First-principles data

compound; method; remark; result
FeSe2 (001) grown on Sr3V2O8 (0001); r²SCAN+rVV10; -; "ideal work of separation 0.649 J/m²; d_min (film–substrate) 2.04 Å; dipole-induced potential shift at the interface 3.16 eV"
Fddd TiSi2(001) on P63/mmc Ti3Al(0001), fit 3; r²SCAN+rVV10; -; "ideal work of separation 4.48 J/m²; d_min (film–substrate) 2.58 Å; ΔΦ (TiSi2 relative to Ti3Al) -0.606 eV"
ZrPtGe (001) grown on rhombohedral InSe (0001); r²SCAN+rVV10; this method failed a lab check: work of separation; ideal work of separation 0.90 J/m²
I4/mmm MoSi2(001) on Amm2 BaTiO3(100); r²SCAN+rVV10; this method failed a lab check: work of separation; ideal work of separation 1.66 J/m²
Pnma Li3PO4(100) on P42/mmc PtS(110); r²SCAN+rVV10; -; "ideal work of separation 0.788 J/m²; d_min (film–substrate) 2.42 Å; dipole-induced potential shift at the interface -2.22 eV"
P63/mmc MoSe2(0001) on R-3m CdCN2(01-12); r²SCAN+rVV10; -; "ideal work of separation 0.37 J/m²; d_min (film–substrate) 3.09 Å; dipole-induced potential shift at the interface -0.20 eV"
CoSn (0001) grown on CuPN2 (100); r²SCAN+rVV10; this method failed a lab check: work of separation; ideal work of separation 2.77 J/m²
CaHI (001) grown on PbSe (100); r²SCAN+rVV10; -; "ideal work of separation 0.260 J/m²; d_min (film–substrate) 3.68 Å; dipole-induced potential shift at the interface -0.0354 eV"
ScPt3 (111) grown on Zr2Si (001); r²SCAN+rVV10; -; "ideal work of separation 4.36 J/m²; d_min (film–substrate) 2.58 Å; ΔΦ (ScPt3 relative to Zr2Si) 0.889 eV"
Cr(110) on Nb2C(0001) (anti-CdI2 structure); r²SCAN+rVV10; -; "ideal work of separation 5.05 J/m²; film–substrate separation 2.39 Å"
Sn-terminated Zr2SnC (0001) (211 MAX type)/Na (110) interface; r²SCAN+rVV10; -; "ideal work of separation 1.65 J/m²; work of adhesion Wad (at most 2γ_metal) 0.526 J/m²; contact angle (CA) 0 °; film–substrate separation 2.53 Å"
Pd (110) grown on Bi2S3 (100); r²SCAN+rVV10; this method failed a lab check: work of separation; ideal work of separation 2.01 J/m²
cubic CdS (110) grown on InGaP2 (112) [zincblende (110)], coincidence cell 2; r²SCAN+rVV10; -; "work of separation W_sep 1.50 J/m²; closest approach of atoms across the junction 2.36 Å; dipole-induced energy shift at the interface 0.09 eV"
Au (110) grown on Bi2S3 (100); r²SCAN+rVV10; this method failed a lab check: work of separation; ideal work of separation 0.78 J/m²
P-4m2 Ga2AsP(100) [zincblende (110)] on P-4m2 AlInP2(100) [zincblende (110)]; r²SCAN+rVV10; -; "work of separation W_sep 2.10 J/m²; closest approach of atoms across the junction 2.36 Å; dipole-induced energy shift at the interface 0.00 eV"
Sn (100) grown on Cu3TaSe4 (110); r²SCAN+rVV10; this method failed a lab check: work of separation; ideal work of separation 0.65 J/m²
ε-GaSe (0001) grown on SnO2 (100); r²SCAN+rVV10; -; "ideal work of separation 0.32 J/m²; d_min (film–substrate) 3.09 Å; dipole-induced potential shift at the interface -0.82 eV"
La2O2Se (0001) grown on cubic HfO2 (111); r²SCAN+rVV10; -; "ideal work of separation 1.67 J/m²; d_min (film–substrate) 2.08 Å; dipole-induced potential shift at the interface -1.51 eV"
Fm-3m HfO2(111) on P63mc GaN(10-10); r²SCAN+rVV10; -; "ideal work of separation 1.75 J/m²; d_min (film–substrate) 1.92 Å; dipole-induced potential shift at the interface -0.08 eV"
CdTe (100) grown on YCuS2 (100); r²SCAN+rVV10; -; "ideal work of separation 0.61 J/m²; d_min (film–substrate) 2.59 Å; dipole-induced potential shift at the interface 0.65 eV"
HfSiS (001) grown on ZrSiS (001); r²SCAN+rVV10; -; "ideal work of separation 1.23 J/m²; d_min (film–substrate) 2.80 Å; ΔΦ (HfSiS relative to ZrSiS) -0.0665 eV"
C2/m TiO(20-1) on P63/mmc Cd(10-11), fit 3; r²SCAN+rVV10; -; "ideal work of separation 1.45 J/m²; d_min (film–substrate) 2.75 Å; ΔΦ (TiO relative to Cd) -1.19 eV"
BaTe (100) grown on BaS3 (001); r²SCAN+rVV10; -; "ideal work of separation 0.348 J/m²; d_min (film–substrate) 3.18 Å; dipole-induced potential shift at the interface -0.0616 eV"
OsAs2 (010) grown on rhombohedral InSe (0001); r²SCAN+rVV10; -; "ideal work of separation 0.268 J/m²; d_min (film–substrate) 3.28 Å; dipole-induced potential shift at the interface 0.0690 eV"
CuAl2 (211) grown on NiSi2 (111); r²SCAN+rVV10; -; "ideal work of separation 2.17 J/m²; d_min (film–substrate) 2.40 Å; ΔΦ (CuAl2 relative to NiSi2) -0.405 eV"
TaO2 (101) grown on Si (111); r²SCAN+rVV10; this method failed a lab check: work of separation; ideal work of separation 2.16 J/m²
Fe3O4 (111) grown on WB2 (0001); r²SCAN+rVV10; -; "ideal work of separation 3.65 J/m²; d_min (film–substrate) 2.03 Å; ΔΦ (Fe3O4 relative to WB2) 0.718 eV"
BaAgP (0001) grown on CaMg2As2 (0001); r²SCAN+rVV10; -; "ideal work of separation 0.75 J/m²; d_min (film–substrate) 2.64 Å; dipole-induced potential shift at the interface -0.41 eV"
Ta2N (0001) grown on CuBSe2 (103); r²SCAN+rVV10; this method failed a lab check: work of separation; ideal work of separation 2.94 J/m²
Fm-3m BaO(100) on P63/m Si3N4(10-10); r²SCAN+rVV10; -; "ideal work of separation 2.57 J/m²; d_min (film–substrate) 1.64 Å"
I4/m Ti5Se4(110) on P63/mmc MoS2(0001); r²SCAN+rVV10; this method failed a lab check: work of separation; ideal work of separation 0.46 J/m²
NbGe2 (10-10) grown on InP (110); r²SCAN+rVV10; this method failed a lab check: work of separation; ideal work of separation 1.55 J/m²